| formula | space group | functional | result |
|---|---|---|---|
| monoclinic Sc₂YN₃ | C2/m, No. 12 | r2SCAN | unit cell volume 299.6 Å³; number of atoms in the cell 24 |
| tetragonal Mo₅TiSi₄ | P4/mmm, No. 123 | BEEF-vdW | unit cell volume 145.6 Å³; number of formula units Z 1 |
| orthorhombic BePtSi | Pnma, No. 62 | r2SCAN | unit cell volume 156.4 Å³; number of formula units Z 4; volume per atom 13.03 Å³ |
| Ga5PAs3Sb | R3m | r2SCAN+D3(BJ)-ATM | unit cell volume (hexagonal axes) 694.0 Å³; number of formula units Z 3 |